First-principles data

Q: What does r2SCAN meta-GGA give for Ba3Pt2Zn9 (Immm, no. 71)?
A: The mean Ba Bader volume is 28.2 Å3, the mean Pt Bader volume is 27.8 Å3 and the mean Zn Bader volume is 19.3 Å3.

Task: estimate the r2SCAN meta-GGA result for RhPt7B3 (Cm, no. 8).
Answer: mean Rh Bader volume 13.7 Å3, mean Pt Bader volume 16.5 Å3 and mean B Bader volume 5.8 Å3

Task: estimate the r2SCAN meta-GGA result for Mg2Pd3Ga9 (C2/c).
Answer: mean Mg Bader volume 6.7 Å3, mean Pd Bader volume 21.3 Å3 and mean Ga Bader volume 17.8 Å3

Q: What does r2SCAN meta-GGA give for Mg3ZnIn2 (Ibam)?
A: The mean Mg Bader volume is 8.4 Å3, the mean Zn Bader volume is 21.5 Å3 and the mean In Bader volume is 43.4 Å3.

Q: What does r2SCAN meta-GGA give for Y2Pt4AlSn3 (P-4m2, no. 115)?
A: The mean Y Bader volume is 16.9 Å3, the mean Pt Bader volume is 27.1 Å3, the mean Al Bader volume is 8.1 Å3 and the mean Sn Bader volume is 19.4 Å3.

Task: estimate the r2SCAN meta-GGA result for Rh2AuAl (P4/mmm).
Answer: mean Rh Bader volume 17.9 Å3, mean Au Bader volume 17.5 Å3 and mean Al Bader volume 4.7 Å3

Task: estimate the r2SCAN meta-GGA result for RhIr2Zn3Ga3 (P-62m, no. 189).
Answer: mean Rh Bader volume 17.9 Å3, mean Ir Bader volume 20.0 Å3, mean Zn Bader volume 11.5 Å3 and mean Ga Bader volume 12.6 Å3

Q: What does r2SCAN meta-GGA give for TbCoSi2 (Cmcm, no. 63)?
A: The mean Tb Bader volume is 16.1 Å3, the mean Co Bader volume is 14.6 Å3 and the mean Si Bader volume is 16.9 Å3.

Task: estimate the r²SCAN+U result for Sr2NiO4 (Fd-3m, no. 227).
Answer: mean Sr Bader volume 16.2 Å3, mean Ni Bader volume 10.1 Å3 and mean O Bader volume 16.2 Å3

Q: What does r2SCAN meta-GGA give for Ag2AuF (R3m)?
A: The mean Ag Bader volume is 16.0 Å3, the mean Au Bader volume is 18.6 Å3 and the mean F Bader volume is 11.2 Å3.

Task: estimate the r2SCAN meta-GGA result for A15 Nb3Si (Pm-3n, no. 223).
Answer: mean Nb Bader volume 15.9 Å3 and mean Si Bader volume 18.6 Å3

Task: estimate the r2SCAN meta-GGA result for AgGa6Al3 (Cmc21, no. 36).
Answer: mean Ag Bader volume 22.7 Å3, mean Ga Bader volume 21.0 Å3 and mean Al Bader volume 13.2 Å3

Task: estimate the r2SCAN meta-GGA result for Rh2O3(III)-type In2O3.
Answer: mean In Bader volume 12.0 Å3 and mean O Bader volume 12.9 Å3

Q: What does r2SCAN meta-GGA give for LiAgPdCl6 (P42nm, no. 102)?
A: The mean Li Bader volume is 3.9 Å3, the mean Ag Bader volume is 17.4 Å3, the mean Pd Bader volume is 13.1 Å3 and the mean Cl Bader volume is 27.7 Å3.

Q: What does r²SCAN+rVV10 give for Ba2Ca2Bi3 (C2/m, no. 12)?
A: The mean Ba Bader volume is 31.8 Å3, the mean Ca Bader volume is 17.3 Å3 and the mean Bi Bader volume is 61.0 Å3.

Q: What does r2SCAN meta-GGA give for SrPd5In7 (Imm2, no. 44)?
A: The mean Sr Bader volume is 18.7 Å3, the mean Pd Bader volume is 20.0 Å3 and the mean In Bader volume is 20.6 Å3.

Task: estimate the r2SCAN meta-GGA result for V6CrGa (Amm2).
Answer: mean V Bader volume 12.3 Å3, mean Cr Bader volume 14.4 Å3 and mean Ga Bader volume 16.8 Å3

Q: What does r2SCAN meta-GGA give for Ba3Pd4Zn4 (I-43m, no. 217)?
A: The mean Ba Bader volume is 27.7 Å3, the mean Pd Bader volume is 23.4 Å3 and the mean Zn Bader volume is 20.1 Å3.

Q: What does r2SCAN meta-GGA give for SrEuAg2Te2F2 (P4mm, no. 99)?
A: The mean Ag Bader volume is 20.6 Å3, the mean Sr Bader volume is 18.1 Å3, the mean Eu Bader volume is 19.8 Å3, the mean Te Bader volume is 36.3 Å3 and the mean F Bader volume is 14.2 Å3.

Task: estimate the r2SCAN meta-GGA result for ZrW6Mo5 (Immm).
Answer: mean Zr Bader volume 12.6 Å3, mean W Bader volume 17.4 Å3 and mean Mo Bader volume 15.4 Å3

Q: What does r2SCAN meta-GGA give for Zr2Fe3Co (P63/mmc, no. 194)?
A: The mean Zr Bader volume is 14.5 Å3, the mean Fe Bader volume is 14.9 Å3 and the mean Co Bader volume is 15.3 Å3.

Task: estimate the r²SCAN+U result for Na2VO(P2O7) (P4bm, no. 100).
Answer: mean Na Bader volume 9.8 Å3, mean V Bader volume 7.9 Å3, mean P Bader volume 3.0 Å3 and mean O Bader volume 16.6 Å3

Q: What does r²SCAN+rVV10 give for AuVTe4 (P21/c, no. 14)?
A: The mean Au Bader volume is 22.8 Å3, the mean V Bader volume is 12.5 Å3 and the mean Te Bader volume is 30.2 Å3.

Task: estimate the r2SCAN meta-GGA result for ordered Cd0.8Zn0.2O (I4, no. 79).
Answer: mean Cd Bader volume 13.7 Å3, mean Zn Bader volume 9.5 Å3 and mean O Bader volume 12.0 Å3

Task: estimate the r²SCAN+U result for Sr5Mn5O13 (P4/m, no. 83).
Answer: mean Sr Bader volume 15.3 Å3, mean Mn Bader volume 8.7 Å3 and mean O Bader volume 12.5 Å3

Task: estimate the r2SCAN meta-GGA result for Ca2Au2Pb (P4/mbm).
Answer: mean Ca Bader volume 13.9 Å3, mean Au Bader volume 30.9 Å3 and mean Pb Bader volume 35.0 Å3

Task: estimate the r²SCAN+U+rVV10 result for LiTl2CrBr6 (P21/c, no. 14).
Answer: mean Li Bader volume 3.9 Å3, mean Tl Bader volume 30.3 Å3, mean Cr Bader volume 10.1 Å3 and mean Br Bader volume 33.1 Å3

Q: What does r2SCAN meta-GGA give for orthorhombic Cr7C3?
A: The mean Cr Bader volume is 9.4 Å3 and the mean C Bader volume is 9.4 Å3.

Q: What does r2SCAN meta-GGA give for NbCoNiZn (F-43m, no. 216)?
A: The mean Nb Bader volume is 13.4 Å3, the mean Co Bader volume is 13.1 Å3, the mean Ni Bader volume is 13.4 Å3 and the mean Zn Bader volume is 12.2 Å3.

Task: estimate the r2SCAN meta-GGA result for ScHf2Ni9 (P4/mmm, no. 123).
Answer: mean Sc Bader volume 9.3 Å3, mean Hf Bader volume 11.9 Å3 and mean Ni Bader volume 13.0 Å3

Q: What does r2SCAN meta-GGA give for Sc10RuAl3 (P63/mmc, no. 194)?
A: The mean Sc Bader volume is 16.8 Å3, the mean Ru Bader volume is 37.7 Å3 and the mean Al Bader volume is 33.3 Å3.

Task: estimate the r2SCAN meta-GGA result for LaVSe3 (Pnma, no. 62).
Answer: mean La Bader volume 21.0 Å3, mean V Bader volume 10.8 Å3 and mean Se Bader volume 27.4 Å3